Calculated properties

BiGeSr (#63) was studied in r2SCAN+rVV10, where its reflectance (450 nm) equals 46 %, its reflectance (550 nm) equals 46 %, its reflectance (633 nm) equals 54 % and its reflectance (650 nm) equals 55 %.

LaP<sub>2</sub>RhRu (#119) was studied in DFT (r2SCAN), where its reflectance (450 nm) equals 48 %, its reflectance (550 nm) equals 45 %, its reflectance (633 nm) equals 49 % and its reflectance (650 nm) equals 48 %.

Within DFT (r2SCAN), B<sub>2</sub>GaRu<sub>5</sub>Ti<sub>2</sub> (#127) is found to have a reflectance (450 nm) of 53 %, a reflectance (550 nm) of 53 %, a reflectance (633 nm) of 55 % and a reflectance (650 nm) of 54 %.

Within DFT (r2SCAN), Ni<sub>12</sub>Pd<sub>2</sub>Si<sub>7</sub> (#174) is found to have a reflectance (450 nm) of 50 %, a reflectance (550 nm) of 53 %, a reflectance (633 nm) of 54 % and a reflectance (650 nm) of 54 %.

Within DFT (r2SCAN), Au<sub>4</sub>InY<sub>2</sub>Zn<sub>3</sub> (#115) is found to have a reflectance (450 nm) of 42 %, a reflectance (550 nm) of 60 %, a reflectance (633 nm) of 75 % and a reflectance (650 nm) of 76 %.

Within DFT (r2SCAN), GaMoNb<sub>3</sub> (#74) is found to have a reflectance (450 nm) of 58 %, a reflectance (550 nm) of 64 %, a reflectance (633 nm) of 64 % and a reflectance (650 nm) of 64 %.

Within DFT (r2SCAN), Ca6Si2Bi (Immm) is found to have a reflectance (450 nm) of 51 %, a reflectance (550 nm) of 40 %, a reflectance (633 nm) of 39 % and a reflectance (650 nm) of 40 %.

W2Ni5Ir2 (P-1) was studied in DFT (r2SCAN), where its reflectance (450 nm) equals 62 %, its reflectance (550 nm) equals 60 %, its reflectance (633 nm) equals 61 % and its reflectance (650 nm) equals 61 %.